Calculations on HgK₄As₂ (R3̄m, no. 166) with r²SCAN yield a unit cell volume (hexagonal axes, 21 atoms) of 799.5 Å³. With PBE, we obtain for WTiO4 (Cmmm) a unit cell volume (12 atoms) of 133.1 Å³. Calculations on MnCuSeI (Pmm2, no. 25) with r²SCAN+rVV10 yield a unit cell volume of 99.60 Å³ and a number of formula units Z of 1. With HSE06, we obtain for Al₄CdSb₄O (R3m, no. 160) a cell volume (hexagonal axes) of 804.0 Å³, a number of formula units Z of 3 and a volume per atom of 26.80 Å³. With r²SCAN, we obtain for AgBiZnF6 (P-31c) a unit cell volume (18 atoms) of 275.2 Å³. With optB88-vdW, we obtain for GaCuLi₆ (P6̄m2, no. 187) a unit-cell volume (Z = 1) of 127.3 Å³. With PET-OMat-S (machine-learned potential), we obtain for Ni₄Pt₃IrSi₈ (Pm, no. 6) a cell volume of 219.7 Å³, a number of atoms in the cell of 16 and a volume per atom of 13.73 Å³. Calculations on bcc Ta with r²SCAN yield a volume of the unit cell (2 atoms) of 36.31 Å³ and a volume per atom of 18.15 Å³. With r²SCAN+D4, we obtain for Ta₂ZrTe₆ (P3̄1m, no. 162) a unit cell volume (9 atoms) of 258.3 Å³ and a volume per atom of 28.70 Å³. With PET-OMat-S (machine-learned potential), we obtain for TiZrN₂ (P6̄m2, no. 187) a volume of the conventional unit cell of 43.65 Å³ and a number of atoms in the cell of 4. Calculations on NbTaLi₂O₆ (R3, no. 146) with PBEsol yield a volume of the conventional unit cell (hexagonal axes) of 315.3 Å³, a number of formula units Z of 3 and a volume per atom of 10.51 Å³. Calculations on La₄PbSe₃ (I4/mmm, no. 139) with r²SCAN yield a cell volume V (16 atoms) of 490.9 Å³.